When SrAgSn2 (Cmcm) is calculated with r²SCAN (remark: elastically unstable), the elastic constant (C11) is 82.6 GPa, the elastic constant (C12) is 27.1 GPa, the elastic constant (C13) is 44.5 GPa, the elastic constant (C22) is 76.6 GPa, the elastic constant (C23) is 16.4 GPa and the elastic constant (C33) is 82.8 GPa.
We ran r2SCAN+rVV10 on C4H17B11 (P21/m) and found that its elastic constant (C44) is 6.2 GPa, its elastic constant (C55) is 6.4 GPa, its elastic constant (C66) is 4.0 GPa, its elastic constant (C15) is 0.1 GPa, its elastic constant (C25) is -1.1 GPa and its elastic constant (C35) is 0.5 GPa.